Calculated properties

HSE06 gives Ga on Ge's site in GeS2 (P42/nmc) (remark: further charges may be stable) a (0/-1) CTL above the VBM of 0.56 eV and a (0/-1) CTL below the CBM of 1.70 eV.
LDA predicts that In4SiGeS2Te4 (Amm2) has a N(E) within ~0.4 eV of E_F of 0.391 states/eV per atom.
r²SCAN gives Sc2FeSnSi (No. 12) (remark: metallic, and in good metals electrons carry most of the heat) a ratio of bulk to shear moduli (K/G) of 1.64, a longitudinal sound velocity of 5.68 km s⁻¹, a transverse elastic wave velocity v_t of 3.29 km s⁻¹, an average elastic wave velocity v_m of 3.65 km s⁻¹, a Debye temp. of 410 K and a κ_ph,min of 0.97 W/mK.
r²SCAN gives Al2Ge2O7 (C2/m) a C11 of 308 GPa, a C12 of 163 GPa, a C13 of 132 GPa, a C22 of 250 GPa, a C23 of 113 GPa and a C33 of 313 GPa.